## La9Ru4In5 in I4/mmm
DFT-r2SCAN results
λ_dip (reflectance): 630 nm
dip reflectivity R_dip: 48 %

## CdSn2As2 in R-3m
DFT-HSE06 results
wavenumber of the lowest-lying optical phonon at the Brillouin zone centre (negative if imaginary): 60.62 cm-1

## Li5VO5 in C2/m
DFT-HSE06 results
avg. NN distance at the V site (6 neighbors): 1.874 angstrom

## Zr2N in P4_2/mnm
DFT-r2SCAN results
wavenumber of the lowest-lying optical phonon at the Brillouin zone centre (negative if imaginary): 53.63 cm-1

## Au8In2Sn in Immm
DFT-r2SCAN results
intraband plasma frequency: 5.59 eV
rms Fermi velocity ⟨v_F²⟩^(1/2): 9.12 ×10⁵ m/s
interconnect figure of merit ρλ: 15.1 ×10⁻¹⁶ Ω m²
smallest principal plasma frequency: 5.08 eV
largest principal value of ωp: 6.49 eV
electrical resistivity times electron mean free path (ρ·λ) for transport along the best axis: 11.5 ×10⁻¹⁶ Ω m²

## TiWAs4 in Cm
DFT-r2SCAN results
interband part of Im ε(ω) at a photon energy of 3 eV: 20
interband part of Im ε(ω) at a photon energy of 5 eV: 16

## Ba2RhCu3Sb4 in P-4m2
DFT-r2SCAN results
Sb 5s orbital occupancy per atom: 1.7
occupied Sb 5s band centre relative to EF: -9.57 eV
Sb 5p orbital occupancy per atom: 4.0
occupied Sb 5p band centre relative to EF: -3.13 eV

## CaSc2Ru in P4/mmm
DFT-PBEsol results
ΔEf: -0.26 eV/atom

## KHClI in Pm
PET-OMat-S (machine-learned potential) results
remark: without LO-TO splitting
highest-frequency Γ mode without LO–TO splitting: 1980 cm-1

## Ga2Nb3S6 in R32
r2SCAN+rVV10 results
average interband dielectric loss factor ε″ over the 800–2500 nm band: 2.5

## C18H32N8O2 in P-1
r2SCAN+rVV10 results
mean Bader atomic volume of carbon: 8.6 Å3
mean Bader atomic volume of hydrogen: 6.1 Å3
mean Bader atomic volume of oxygen: 18.4 Å3
mean Bader atomic volume of nitrogen: 13.1 Å3

## SmTbEr2N4 in P2/m
DFT-HSE06 results
remark: 4f levels left out
calculated minimum vertical gap between the valence and conduction bands: 0.79 eV

## amorphous Ti83Zr17 oxide
r2SCAN+rVV10 results
remark: a learned potential made the glass
density: 4.314 g/cm^3
Young's modulus of elasticity: 131 GPa
average cation coordination number: 5.90
bond length averaged over all bonds: 1.984 angstrom
formation energy E_f: -3.36 eV/atom

## C40 TaSi2 in P6422
DFT-r2SCAN results
net magnetic moment μ: 0.00 μB/atom

## Co7Pt3 in C2/m
DFT-r2SCAN results
remark: metallic, and in good metals electrons carry most of the heat
B/G ratio: 2.25
P-wave velocity VP: 5.04 km s⁻¹
vt: 2.66 km s⁻¹
average elastic wave velocity vm: 2.98 km s⁻¹
Debye temperature: 383 K
minimum phonon thermal conductivity: 1.1 W/(m K)

## Pb3MgHg2Te6 in Cmmm, under 4 GPa pressure
DFT-r2SCAN results
calculated bandgap energy: 0.00 eV

## Sc2GeS in R-3m, (10-14)-oriented surface
the study of adsorption in HSE06 (starting from r2SCAN+rVV10's structures) results
adsorption energy E_ads of H at the HSE06 level: -0.05 eV

## Ca3TaO6 in C2/m
DFT-r2SCAN results
remark: has imaginary modes; without LO-TO splitting
highest-frequency Γ mode without LO–TO splitting: 760 cm-1

## TaMo3 in P21/m
DFT-r2SCAN results
unscreened Drude ħω_p: 6.48 eV
smallest principal value of unscreened ħω_p: 6.25 eV
lowest plasmon energy ħω_pl: 10.99 eV
negative of the ratio of the real to the imaginary part of the permittivity at 633 nm: 0.05
αs (opaque sample): 34 %
daylight transmittance of a 10 nm film: 16 %

## CdSnS2 in C2/m, (001) plane strained biaxially by -1.2%
DFT-PBEsol results
remark: without LO-TO splitting
highest-frequency Γ mode without LO–TO splitting: 245 cm-1

## CuAsF6 in Fm-3m
DFT-r2SCAN results
NN As–F separation: 1.78 angstrom
NN Cu–F separation: 2.11 angstrom

## YCoRuGa2 in I-4m2
DFT-r2SCAN results
principal EFG component Vzz at the Ru site: 6.84 ×10²¹ V/m²
Ru quadrupolar asymmetry parameter ηQ: 0.00
magnitude of e²qQ/h at the Ru site: 76.1 MHz
highest pure quadrupole resonance frequency of ruthenium: 22.8 MHz
principal EFG component Vzz at the Ga site: 5.34 ×10²¹ V/m²
Ga quadrupolar asymmetry parameter ηQ: 0.94

## MgHfPd2 in P4/mmm
DFT-PBEsol results
wavenumber of the lowest-lying optical phonon at the Brillouin zone centre (negative if imaginary): 100.9 cm-1

## PON in P3_2
DFT-r2SCAN results
volume: 11.2 Å^3/atom